First-principles data

When Ca7TiN6 (space group Ibam) is calculated with r²SCAN, the CBM effective mass is 0.56 m₀.